Computed values

PBE+U predicts that Eu2Li2Sn [Fdd2] (remark: another spin order may be lower) has a total magnetic moment per formula unit of 15.95 μB.
rSCAN gives Hg2Mn2SeTe3 [P3m1] (remark: not the ground state) a total magnetic moment per formula unit of 9.98 μB.
r²SCAN predicts that AlLuO3 [R3c] has a total magnetic moment per formula unit of 0.00 μB.
r²SCAN gives CIn2Zr2 [P-3m1] a total magnetic moment per formula unit of 0.00 μB.
r²SCAN gives InPd4Sb12 [Im-3] a total magnetic moment per formula unit of 0.00 μB.
r²SCAN predicts that O6Pt2Tc [P-31m] has a total magnetic moment per formula unit of 0.00 μB.
r²SCAN predicts that K2Si2O5 [Aea2] has a total magnetic moment per formula unit of 0.00 μB.
r²SCAN predicts that Na2LiLaV2O8 [P-3m1] has a total magnetic moment per formula unit of 0.00 μB.